First-principles data

Formula & Space group & System & Method & Remark & Work function [eV] \\
\hline
tetragonal HoPd2Ge2 & I4/mmm, No. 139 & (001)-oriented surface, Ho termination above Ge & DFT-r2SCAN & - & 2.98 \\
InMg$_{3}$Pd & - & (001) slab, around 9 Å in thickness, indices relative to the ordered structure's axes, outermost In exchanged for Tl & TM & doubtful & 3.93 \\